compound  space group  functional  minimum plasma energy over polarizations [eV]  plasma frequency anisotropy ωp,mid/ωp,max along the principal axes  solar absorptance of a flat surface [%]  LSPR quality factor −ε′/ε″ (λ = 555 nm)  R(555 nm) [%]
Ca3Sc2S5  R-3m  r2SCAN  1.49  1  62  0.00  10